Simulation summary

| formula | symmetry | theory | result |
|---|---|---|---|
| LuFe2O4 | R-3m | vdW-DF-cx | formation energy -2.1 eV per atom |
| Mg₁₅Ti₂O₁₄NF₄ | P2/m, no. 10 | r2SCAN | least plasma energy over polarisations 0.00 eV; ratio of the second-greatest to the greatest of the three principal plasma energies 1; share of sunlight that a flat surface absorbs 79 %; plasmonic quality −ε1/ε2 at 555 nm 0.00; reflectance at 555 nm 8 % |